Calculated properties

| formula | space group | theory | remark | result |
|---|---|---|---|---|
| NbTa₂ | I4/mmm | MS-PBEl | - | cell volume V 106.7 Å³; number of atoms in the cell 6 |
| CaCuAuGeS4 | C2 | r2SCAN | doubtful: it relaxed to a cell whose proportions differ from the given one's by over 8% | cell volume 351.6 Å³; number of atoms in the cell 16 |
| In2AlGaN3As | Pm | PBEsol | - | conventional cell volume (8 atoms) 123.8 Å³; volume per atom 15.47 Å³ |
| ordered Mg₀.₆Zn₀.₄S | I4̄m2 | PBEsol | - | unit cell volume 423.4 Å³; number of atoms in the cell 20 |
| AlZnPS | Pna2₁ | r2SCAN | - | unit cell volume (Z = 4) 320.8 Å³; volume per atom 20.05 Å³ |
| Pb₂FeMnY₂ | P4̄m2 | RPBE | - | unit cell volume (Z = 1) 147.7 Å³ |
| PdNd₂O₄ | I4/mmm | SevenNet-0 (machine-learned potential) | - | unit cell volume (Z = 2) 204.1 Å³; volume per atom 14.58 Å³ |
| beta-mercury sulfide | F4̄3m | PBEsol | doubtful | conventional cell volume 205.0 Å³; number of atoms in the cell 8 |
| Nowotny–Juza lithium zinc nitride | - | BLYP | - | conventional cell volume 123.7 Å³; number of formula units Z 4 |
| Cu₃NaO₂ | Ibam | r2SCAN | - | unit cell volume 304.8 Å³; number of formula units Z 4; volume per atom 12.70 Å³ |
| Al₃P₂As | P6₃mc | LDA | - | unit cell volume 250.9 Å³; number of atoms in the cell 12 |
| SnInTe | R3̄m | r²SCAN+rVV10 | - | unit-cell volume (hexagonal axes, Z = 6) 645.1 Å³ |